Calculated properties

Compound; Space group; Functional; Result
Hf2Zn2Sn; Cmmm; r2SCAN meta-GGA; "hyperbolic window width 0.00 eV; mean ε2 over 800–2500 nm (interband only, no Drude term) 34"
K3Nb(O2)4; I-42m; HSE06 hybrid DFT; theoretical band gap 4.63 eV